Simulation summary

Calculations on AgCu$_{2}$O$_{10}$S$_{2}$ (No. 2) with r2SCAN+U, harmonic, at constant volume yield a harmonic isochoric heat capacity at 298 K from r2SCAN with a Hubbard U correction of 256 J/(mol K).
Calculations on the copper iron oxide CuFeO$_{3}$ (No. 148) with r2SCAN+U, harmonic, at constant volume yield a harmonic isochoric heat capacity at 298 K from r2SCAN with a Hubbard U correction of 96.0 J/(mol K).
With r2SCAN+U, harmonic, at constant volume, we obtain for chromium dioxide (CrO2) (No. 60) a harmonic isochoric heat capacity at 298 K from r2SCAN with a Hubbard U correction of 53.7 J/(mol K).
With r2SCAN+U, harmonic, at constant volume, we obtain for delafossite CuGaO2 (R-3m) a harmonic isochoric heat capacity at 298 K from r2SCAN with a Hubbard U correction of 76.8 J/(mol K).
Calculations on α-silver metavanadate (AgVO3) (No. 15) with r2SCAN+U, harmonic, at constant volume yield a harmonic isochoric heat capacity at 298 K from r2SCAN with a Hubbard U correction of 96.5 J/(mol K).
Calculations on orthorhombic BaNiO₂ (Cmcm) with r2SCAN+U, harmonic, at constant volume yield a harmonic isochoric heat capacity at 298 K from r2SCAN with a Hubbard U correction of 81.2 J/(mol K).
Calculations on the lithium chromium vanadium oxide Li$_{4}$CrV$_{3}$O$_{8}$ (No. 166) with r2SCAN+U, harmonic, at constant volume yield a harmonic isochoric heat capacity at 298 K from r2SCAN with a Hubbard U correction of 299 J/(mol K).
With r2SCAN+U+rVV10, harmonic, at constant volume, we obtain for BC$_{9}$N$_{2}$ (No. 8) a harmonic isochoric heat capacity at 298 K from r2SCAN with a Hubbard U correction of 107 J/(mol K).